formula	space group	case	experiment	method	remark	result
Mn3Pd12Ga	P4/mmm, tetragonal	-	-	r2SCAN + spin-orbit coupling	-	spin-only magnetisation 0.73 T
InAlP2	I-42d	-	-	PET-MAD-S 1.6 (machine-learned potential)	-	atomic volume 22.9 A^3/atom
InLaO3	Ia-3, cubic	random substitutional alloy	-	HSE	The cell didn't keep the structure that is given, since its atoms moved up to 0.9 Å from their sites, so its values are those of a distorted form	theoretical band gap with SOC 3.43 eV
CoU2O6	P321, trigonal	-	-	r2SCAN+U	-	max. phonon frequency 738 cm⁻¹; mean phonon frequency 297 cm⁻¹; Debye temperature from the mean phonon frequency 570 K; largest phonon band gap 101 cm⁻¹; zero-point energy 55.3 meV/atom; specific heat capacity at constant volume cV (T = 298 K) 0.294 kJ/(kg K)
Na2PbHf2Te6	C2/m, monoclinic	-	-	r2SCAN+rVV10	-	distance to the convex hull 18 meV/atom; atomisation energy per atom 4.00 eV per atom; D_calc 6.54 g cm⁻³; heat of formation with spin-orbit effects included -0.910 eV per atom
LaGa2(10-11) slab	P6/mmm, hexagonal	outermost layer Ga, subsurface La	-	r²SCAN	-	WF 3.63 eV
MgCdZnHgS4	Pmm2, orthorhombic	-	-	AM05	-	atomic volume 23.1 A^3/atom
La5SbP4	C2/m	-	-	r2SCAN+rVV10	-	C11 118 GPa; C12 56.3 GPa; C13 42.9 GPa; C22 126 GPa; C23 33.2 GPa; C33 139 GPa
NbPd9Ag2	P4/mmm, tetragonal	-	-	r²SCAN	-	theoretical VBM–CBM gap 0.00 eV
LaYPd2As2	P-3m1, trigonal	-	-	r²SCAN	-	atomic volume 21.2 A^3/atom
In0.375Ga0.625N/In0.375Al0.625N on In0.375Ga0.625N(0001)	-	-	-	HSE06 + spin-orbit coupling	this method failed a lab check: barrier for holes	VBO (In0.375Ga0.625N relative to In0.375Al0.625N) 0.345 eV
Ca2YRuO6	C2/m, monoclinic	-	-	HSE	not the ground state	magnetic moment 0.30 μ_B/atom
YP3O9	C2221	-	-	r²SCAN	-	Pugh's ratio B/G 2.11; longitudinal wave velocity 6.40 km s⁻¹; S-wave velocity VS 3.45 km s⁻¹; mean acoustic wave velocity 3.85 km s⁻¹; θ_Debye 492 K; minimum lattice thermal conductivity κ_min 1.4 W/mK
Sr3Al3N5	P-1, triclinic	-	-	r²SCAN	-	average second-order on-site IFC of Sr atoms 123 N/m; average second-order on-site IFC of Al atoms 329 N/m; average second-order on-site IFC of N atoms 226 N/m
cesium magnesium iodide	P63/mmc, hexagonal	-	band gap 4.8 eV (CsNiCl3 type, approximate value)	HSE	-	theoretical min. direct gap 4.18 eV
epsilon-AuSn2	-	-	-	r²SCAN	-	γ (most stable face and termination) 0.50 J m⁻²; work function Φ for the most stable facet and termination 4.35 eV
V2MoO8	Cmm2, orthorhombic	biaxially strained by +2% in the (001) plane	-	GGA-PBEsol	-	softest optical mode frequency at q = 0 (negative if unstable) -192.4 cm⁻¹
CaGe2O5	Pbam	neutral Ca vacancy, Ca-rich	-	r²SCAN	-	formation enthalpy 11.10 eV
Ni3Al	Pmmn	-	-	r²SCAN	-	resistivity–mean free path product along the worst axis 16.8 ×10⁻¹⁶ Ω m²
W2MoTe4Se2	P3m1	-	-	r2SCAN+rVV10 shifted to the HSE06 gap	-	theoretical absorption threshold measured from the band-gap energy 0.71 eV; energy at which direct absorption first reaches 10 per micrometre 1.74 eV; α at 589 nm (direct transitions only) 29 per μm; ideal solar cell efficiency η (thickness L = 0.5 μm, direct absorption) 13.0 %
Cd2OSe	Pnma	at 300 K	-	r²SCAN	-	percentage ratio of third-order to harmonic forces under classical thermal sampling 26; four-phonon percentage of the total scattering rate of heat-carrying phonons 21; 100 × κC/(κP + κC) 16
Bi3TcO7	P21	-	-	r²SCAN	-	Bi-6s N(EF) per eV per Bi atom 0.032; Bi-6p N(EF) per eV per Bi atom 0.025; Tc-4d N(EF) per eV per Tc atom 1.06; O-2p N(EF) per eV per O atom 0.15
RbKSiOSeS	P-1, triclinic	-	-	r2SCAN+rVV10	-	minimum silicon–oxygen bond distance d_min 1.70 Å; minimum silicon–sulfur bond distance d_min 2.06 Å; minimum silicon–selenium bond distance d_min 2.22 Å; minimum potassium–oxygen bond distance d_min 2.67 Å; minimum rubidium–oxygen bond distance d_min 2.90 Å
scandium tellurate	P321, trigonal	electron transport	-	HSE06 + spin-orbit coupling	-	Seebeck coefficient α for a doping density of 1e+18/cm³ at room temperature -481 μV/K; Seebeck coefficient α for a doping density of 1e+19/cm³ at room temperature -286 μV/K; Seebeck coefficient α for a doping density of 1e+20/cm³ at room temperature -115 μV/K; Seebeck coefficient α for a doping density of 1e+21/cm³ at room temperature -32 μV/K
CuAg2ZnGa	Imm2, orthorhombic	-	-	r²SCAN	-	plasma energy ħω_p 7.25 eV; √⟨v_F²⟩ 10.9 ×10⁵ m/s; ρ0λ product 10.8 ×10⁻¹⁶ Ω m²; ωp,min 6.85 eV; largest intraband plasma frequency 7.96 eV; resistivity–mean free path product along the best axis 9.72 ×10⁻¹⁶ Ω m²
BeSiP2	R32	-	-	HSE	-	theoretical VBM–CBM gap 1.05 eV
Ta6OsRu	P4/mmm	-	-	optB86b-vdW	-	theoretical VBM–CBM gap 0.00 eV
BaPd3Zn2	P6/mmm	-	-	r²SCAN	-	bulk modulus K 97 GPa
C8H7CuO2S	Pc, monoclinic	-	-	r2SCAN+rVV10	-	effective electron mass at 3° to the ab-plane normal 0.54 m0; me* at 3° from a 1.4 m0
NaRhZrO4	Imma, orthorhombic	V(Zr) defect	-	r2SCAN with HSE06 band edges	-	spectral width of the emission at room temperature (h⁺ capture, initial q = -3) 0.43 eV
TiTa4Al3	I4/mcm, tetragonal	-	-	r²SCAN	-	atomic volume 16.8 A^3/atom
BiSc2NbO8	Cmmm, orthorhombic	-	-	r²SCAN	-	ΔHf -2.70 eV per atom